DFT results

We ran DFT (r2SCAN) on tetragonal Li$_{6}$MoN$_{4}$ (space group P4$_{2}$/nmc) and found that its strongest infrared line is 459 cm-1, its strongest infrared line's intensity is 2452 km/mol, its total infrared intensity is 8537 km/mol and its highest polar longitudinal frequency is 882 cm-1.
When β-barium hexafluorozirconate is calculated with DFT (r2SCAN), the strongest infrared line is 460 cm-1, the strongest infrared line's intensity is 696 km/mol, the total infrared intensity is 2709 km/mol and the highest polar longitudinal frequency is 594 cm-1.
We ran DFT (r2SCAN) on tetragonal Mg$_{15}$ZnO$_{16}$ (space group P4/mmm) and found that its strongest infrared line is 392 cm-1, its strongest infrared line's intensity is 10392 km/mol, its total infrared intensity is 19123 km/mol and its highest polar longitudinal frequency is 711 cm-1.
When monoclinic KLiMnO$_{2}$ (space group C2/m) is calculated with r2SCAN+U and HSE06, the strongest infrared line is 440 cm-1, the strongest infrared line's intensity is 483 km/mol, the total infrared intensity is 2038 km/mol and the highest polar longitudinal frequency is 631 cm-1.
We ran r2SCAN+rVV10 and r2SCAN on BaSr2Sb2 (space group P-3m1) and found that its strongest infrared line is 134 cm-1, its strongest infrared line's intensity is 422 km/mol, its total infrared intensity is 823 km/mol and its highest polar longitudinal frequency is 162 cm-1.
We ran r2SCAN+U and HSE06 on double perovskite Ba2CoMoO6 and found that its strongest infrared line is 343 cm-1, its strongest infrared line's intensity is 4059 km/mol, its total infrared intensity is 11723 km/mol and its highest polar longitudinal frequency is 708 cm-1.
We ran r2SCAN+U and HSE06 on monoclinic Sr$_{2}$BiFeO$_{6}$ (space group P2$_{1}$/c) and found that its strongest infrared line is 524 cm-1, its strongest infrared line's intensity is 1034 km/mol, its total infrared intensity is 9366 km/mol and its highest polar longitudinal frequency is 648 cm-1.
When CaNbSi2O7 (space group C2) is calculated with r2SCAN and HSE06, the strongest infrared line is 938 cm-1, the strongest infrared line's intensity is 2302 km/mol, the total infrared intensity is 11193 km/mol and the highest polar longitudinal frequency is 1101 cm-1.
When tetragonal Sr$_{5}$Mn$_{5}$O$_{13}$ (space group P4/m) is calculated with r2SCAN+U and PBEsol+U, the strongest infrared line is 534 cm-1, the strongest infrared line's intensity is 6073 km/mol, the total infrared intensity is 26281 km/mol and the highest polar longitudinal frequency is 718 cm-1.
We ran DFT (r2SCAN) on orthorhombic ZnPt$_{3}$O$_{6}$ (space group Cmmm) and found that its strongest infrared line is 639 cm-1, its strongest infrared line's intensity is 1597 km/mol, its total infrared intensity is 3806 km/mol and its highest polar longitudinal frequency is 740 cm-1.
When monoclinic ammonium metaarsenite (space group P2$_{1}$/c) is calculated with r2SCAN+rVV10 and r2SCAN, the strongest infrared line is 2859 cm-1, the strongest infrared line's intensity is 2433 km/mol, the total infrared intensity is 9778 km/mol and the highest polar longitudinal frequency is 3230 cm-1.
When monoclinic AgCrO$_{3}$F (space group C2/m) is calculated with DFT (r2SCAN), the strongest infrared line is 922 cm-1, the strongest infrared line's intensity is 573 km/mol, the total infrared intensity is 1907 km/mol and the highest polar longitudinal frequency is 1018 cm-1.
We ran r2SCAN and PBEsol+U on rhombohedral silver chromium diselenide (space group R3m) and found that its strongest infrared line is 250 cm-1, its strongest infrared line's intensity is 443 km/mol, its total infrared intensity is 571 km/mol and its highest polar longitudinal frequency is 288 cm-1.
We ran r2SCAN+rVV10 and r2SCAN on monoclinic boron oxyfluoride (space group Cm) and found that its strongest infrared line is 1234 cm-1, its strongest infrared line's intensity is 1437 km/mol, its total infrared intensity is 2138 km/mol and its highest polar longitudinal frequency is 1562 cm-1.
When triclinic molybdenum tetrafluoride (space group P1) is calculated with r2SCAN+U+rVV10 and HSE06, the strongest infrared line is 425 cm-1, the strongest infrared line's intensity is 403 km/mol, the total infrared intensity is 1682 km/mol and the highest polar longitudinal frequency is 720 cm-1.
When orthorhombic BaMgTe$_{2}$ (space group Pnma) is calculated with r2SCAN+rVV10 and r2SCAN, the strongest infrared line is 211 cm-1, the strongest infrared line's intensity is 202 km/mol, the total infrared intensity is 1051 km/mol and the highest polar longitudinal frequency is 290 cm-1.
When rhombohedral LiOsF$_{6}$ (space group R$\bar{3}$) is calculated with r2SCAN and HSE06, the strongest infrared line is 610 cm-1, the strongest infrared line's intensity is 838 km/mol, the total infrared intensity is 2436 km/mol and the highest polar longitudinal frequency is 700 cm-1.
When 9R-cesium nickel fluoride is calculated with r2SCAN+U and HSE06, the strongest infrared line is 387 cm-1, the strongest infrared line's intensity is 267 km/mol, the total infrared intensity is 915 km/mol and the highest polar longitudinal frequency is 460 cm-1.
We ran DFT (r2SCAN) on L-LiTa$_{3}$O$_{8}$ and found that its strongest infrared line is 240 cm-1, its strongest infrared line's intensity is 2046 km/mol, its total infrared intensity is 17401 km/mol and its highest polar longitudinal frequency is 927 cm-1.
When SrLaAgSe2S (space group Cmcm) is calculated with r2SCAN+rVV10 and r2SCAN, the strongest infrared line is 133 cm-1, the strongest infrared line's intensity is 366 km/mol, the total infrared intensity is 1606 km/mol and the highest polar longitudinal frequency is 256 cm-1.
When rhombohedral RbNdSe$_{2}$ (space group R$\bar{3}$m) is calculated with r2SCAN+rVV10 and r2SCAN, the strongest infrared line is 121 cm-1, the strongest infrared line's intensity is 677 km/mol, the total infrared intensity is 823 km/mol and the highest polar longitudinal frequency is 199 cm-1.
When Mn2Sc2O7 (space group Fd-3m) is calculated with PBEsol+U, the strongest infrared line is 613 cm-1, the strongest infrared line's intensity is 4052 km/mol, the total infrared intensity is 12442 km/mol and the highest polar longitudinal frequency is 727 cm-1.
When monoclinic CaAgBiS$_{3}$ (space group P2$_{1}$/m) is calculated with DFT (r2SCAN), the strongest infrared line is 155 cm-1, the strongest infrared line's intensity is 775 km/mol, the total infrared intensity is 3455 km/mol and the highest polar longitudinal frequency is 276 cm-1.
When Te2Se (space group P63mc) is calculated with r2SCAN+rVV10 and r2SCAN, the strongest infrared line is 67 cm-1, the strongest infrared line's intensity is 2515 km/mol, the total infrared intensity is 2575 km/mol and the highest polar longitudinal frequency is 204 cm-1.
We ran r2SCAN+U+rVV10 and HSE06 on orthorhombic CsFeBr$_{4}$ (space group Pnma) and found that its strongest infrared line is 282 cm-1, its strongest infrared line's intensity is 140 km/mol, its total infrared intensity is 476 km/mol and its highest polar longitudinal frequency is 318 cm-1.
When triclinic Zn$_{2}$B$_{2}$O$_{5}$ (space group P$\bar{1}$) is calculated with DFT (r2SCAN), the strongest infrared line is 1375 cm-1, the strongest infrared line's intensity is 2162 km/mol, the total infrared intensity is 7363 km/mol and the highest polar longitudinal frequency is 1538 cm-1.
When FePO4·H2O (space group C2/c) is calculated with r2SCAN+U and HSE06, the strongest infrared line is 2858 cm-1, the strongest infrared line's intensity is 4136 km/mol, the total infrared intensity is 13227 km/mol and the highest polar longitudinal frequency is 2978 cm-1.
When NASICON-type calcium zirconium phosphate is calculated with DFT (r2SCAN), the strongest infrared line is 967 cm-1, the strongest infrared line's intensity is 9654 km/mol, the total infrared intensity is 41618 km/mol and the highest polar longitudinal frequency is 1252 cm-1.
When Mn3TiO8 (space group P63mc) is calculated with r2SCAN+U and HSE06, the strongest infrared line is 405 cm-1, the strongest infrared line's intensity is 4057 km/mol, the total infrared intensity is 15607 km/mol and the highest polar longitudinal frequency is 796 cm-1.
When Sr4CoTaO8 (space group Cmmm) is calculated with r2SCAN+U, the strongest infrared line is 409 cm-1, the strongest infrared line's intensity is 2548 km/mol, the total infrared intensity is 12548 km/mol and the highest polar longitudinal frequency is 761 cm-1.
When rhombohedral BCAO (space group R$\bar{3}$) is calculated with r2SCAN+U and HSE06, the strongest infrared line is 732 cm-1, the strongest infrared line's intensity is 2454 km/mol, the total infrared intensity is 6623 km/mol and the highest polar longitudinal frequency is 909 cm-1.
We ran DFT (r2SCAN) on tetragonal Y$_{2}$O$_{2}$(SeO$_{4}$) (space group I4$_{1}$/acd) and found that its strongest infrared line is 362 cm-1, its strongest infrared line's intensity is 1370 km/mol, its total infrared intensity is 6008 km/mol and its highest polar longitudinal frequency is 923 cm-1.